Simulation summary

[an optimally tuned hybrid (PBE-based, with a spin-orbit correction)] AgC3N4H2 (Pna21): excess of the minimum direct energy gap over Eg as predicted by the optimally tuned hybrid = 0.19 eV